Computed values

According to r2SCAN+U, CrLa2SbO7 [Imma] has a m*_DOS (electrons) of 0.53 m_e, an effective density of states at the conduction band edge at 300 K of 9.7e+18 per cm³, a gap to the next-higher conduction band in the same spin channel of 0.41 eV, a separation between the spin-up and spin-down conduction band minima of 0.10 eV, a mh* of 2.0 m_e and a valence band DOS mass of 1.3 m_e.
According to r2SCAN+rVV10, Cs2SeBr2Cl4 [I4/mmm] has a m*_DOS (electrons) of 1.4 m_e, an effective density of states at the conduction band edge at 300 K of 4.1e+19 per cm³, a ΔE to next CB of 0.94 eV, a mh* of 1.7 m_e, a valence band DOS mass of 2.1 m_e and an effective density of states for holes at T = 300 K of 7.8e+19 per cm³.
According to r2SCAN, K3LuGe2O7 [P63/mmc] has a m*_DOS (electrons) of 0.50 m_e, an effective density of states at the conduction band edge at 300 K of 8.9e+18 per cm³, a ΔE to next CB of 0.56 eV, a mh* of 3.2 m_e, a valence band DOS mass of 4.8 m_e and an effective density of states for holes at T = 300 K of 2.6e+20 per cm³.
At the r2SCAN level, Sr2CaTeO6 [R-3] shows a m*_DOS (electrons) of 0.51 m_e, an effective density of states at the conduction band edge at 300 K of 9.2e+18 per cm³, a ΔE to next CB of 2.28 eV, a mh* of 3.5 m_e, a valence band DOS mass of 9.5 m_e and an effective density of states for holes at T = 300 K of 7.4e+20 per cm³.
At the r2SCAN+rVV10 level, C10H14Cl2MnN2O2 [P-1] shows a m*_DOS (electrons) of 8.9 m_e, an effective density of states at the conduction band edge at 300 K of 6.7e+20 per cm³, a gap to the next-higher conduction band in the same spin channel of 0.06 eV, a valence band DOS mass of 13 m_e, an effective density of states for holes at T = 300 K of 1.2e+21 per cm³ and a VB1–VB2 splitting in the spin channel of the VBM of 0.56 eV.
At the r2SCAN+rVV10 level, RbCaI3 [Cmcm] shows a m*_DOS (electrons) of 0.79 m_e, an effective density of states at the conduction band edge at 300 K of 1.7e+19 per cm³, a ΔE to next CB of 0.10 eV, a mh* of 1.8 m_e, a valence band DOS mass of 1.9 m_e and an effective density of states for holes at T = 300 K of 6.8e+19 per cm³.
According to r2SCAN+rVV10, Rb2GeBr6 [Fm-3m] has a m*_DOS (electrons) of 0.33 m_e, an effective density of states at the conduction band edge at 300 K of 4.7e+18 per cm³, a ΔE to next CB of 4.50 eV, a mh* of 1.5 m_e, a valence band DOS mass of 5.7 m_e and an effective density of states for holes at T = 300 K of 3.4e+20 per cm³.
At the r2SCAN+U level, FeMnLaCaO6 [Pc] shows a m*_DOS (electrons) of 2.5 m_e, an effective density of states at the conduction band edge at 300 K of 1e+20 per cm³, a gap to the next-higher conduction band in the same spin channel of 0.00 eV, a separation between the spin-up and spin-down conduction band minima of 0.02 eV, a mh* of 1.0 m_e and a valence band DOS mass of 1.8 m_e.
At the r2SCAN+rVV10 level, Bi4Po3S3 [R3m] shows a m*_DOS (electrons) of 0.21 m_e, an effective density of states at the conduction band edge at 300 K of 2.4e+18 per cm³, a ΔE to next CB of 0.76 eV, a mh* of 0.52 m_e, a valence band DOS mass of 1.6 m_e and an effective density of states for holes at T = 300 K of 5e+19 per cm³.
At the r2SCAN level, NpCa2S4 [Pbam] shows a m*_DOS (electrons) of 7.1 m_e, an effective density of states at the conduction band edge at 300 K of 4.8e+20 per cm³, a gap to the next-higher conduction band in the same spin channel of 0.00 eV, a separation between the spin-up and spin-down conduction band minima of 0.91 eV, a mh* of 2.1 m_e and a valence band DOS mass of 1.9 m_e.
According to r2SCAN+U, FeBaH2P3O11 [P1] has a m*_DOS (electrons) of 22 m_e, an effective density of states at the conduction band edge at 300 K of 2.6e+21 per cm³, a gap to the next-higher conduction band in the same spin channel of 0.01 eV, a separation between the spin-up and spin-down conduction band minima of 0.12 eV, a mh* of 8.5 m_e and a valence band DOS mass of 6.1 m_e.
According to r2SCAN, BiSrO3 [C2/m] has a m*_DOS (electrons) of 0.38 m_e, an effective density of states at the conduction band edge at 300 K of 6e+18 per cm³, a ΔE to next CB of 3.90 eV, a mh* of 0.89 m_e, a valence band DOS mass of 2.5 m_e and an effective density of states for holes at T = 300 K of 9.8e+19 per cm³.
According to r2SCAN+rVV10, YPbLiCl6 [P-31c] has a m*_DOS (electrons) of 2.3 m_e, an effective density of states at the conduction band edge at 300 K of 9e+19 per cm³, a ΔE to next CB of 0.10 eV, a mh* of 0.90 m_e, a valence band DOS mass of 0.84 m_e and an effective density of states for holes at T = 300 K of 1.9e+19 per cm³.
According to r2SCAN+rVV10, C12H13N3O3 [P-1] has a m*_DOS (electrons) of 11 m_e, an effective density of states at the conduction band edge at 300 K of 8.6e+20 per cm³, a ΔE to next CB of 0.08 eV, a mh* of 6.3 m_e, a valence band DOS mass of 7.1 m_e and an effective density of states for holes at T = 300 K of 4.8e+20 per cm³.
According to r2SCAN+rVV10, Na2Ga2Te3S [C2] has a m*_DOS (electrons) of 0.26 m_e, an effective density of states at the conduction band edge at 300 K of 3.3e+18 per cm³, a ΔE to next CB of 0.66 eV, a mh* of 0.62 m_e, a valence band DOS mass of 0.64 m_e and an effective density of states for holes at T = 300 K of 1.3e+19 per cm³.
According to r2SCAN+rVV10, EuAt2 [P-3m1] has a m*_DOS (electrons) of 2.8 m_e, an effective density of states at the conduction band edge at 300 K of 1.2e+20 per cm³, a gap to the next-higher conduction band in the same spin channel of 0.55 eV, a mh* of 17 m_e, a valence band DOS mass of 15 m_e and an effective density of states for holes at T = 300 K of 1.4e+21 per cm³.